Simulation summary

tetragonal YMg8Ni4 (I4/mmm) by DFT (r2SCAN) (remark: metallic, and in good metals electrons carry most of the heat) => Pugh's ratio B/G 2.25, speed of longitudinal sound waves 5.42 km s⁻¹, transverse elastic wave velocity vt 2.86 km s⁻¹, average sound velocity 3.20 km s⁻¹, characteristic Debye temperature Θ 368 K, minimum lattice contribution to the thermal conductivity 0.93 W/mK
HgO (I4/mmm) by DFT (r2SCAN) (remark: metallic, and in good metals electrons carry most of the heat) => Pugh's ratio B/G 10.5, speed of longitudinal sound waves 3.42 km s⁻¹, transverse elastic wave velocity vt 1.00 km s⁻¹, average sound velocity 1.14 km s⁻¹, characteristic Debye temperature Θ 139 K, minimum lattice contribution to the thermal conductivity 0.51 W/mK
tetragonal TiCoIrGe (I-4m2) by DFT (r2SCAN) (remark: metallic, and in good metals electrons carry most of the heat) => Pugh's ratio B/G 2.82, speed of longitudinal sound waves 5.44 km s⁻¹, transverse elastic wave velocity vt 2.67 km s⁻¹, average sound velocity 3.00 km s⁻¹, characteristic Debye temperature Θ 377 K, minimum lattice contribution to the thermal conductivity 1.1 W/mK
orthorhombic CrFeIr2 (Pmm2) by DFT (r2SCAN) (remark: metallic, and in good metals electrons carry most of the heat) => Pugh's ratio B/G 1.95, speed of longitudinal sound waves 4.95 km s⁻¹, transverse elastic wave velocity vt 2.73 km s⁻¹, average sound velocity 3.04 km s⁻¹, characteristic Debye temperature Θ 382 K, minimum lattice contribution to the thermal conductivity 1.0 W/mK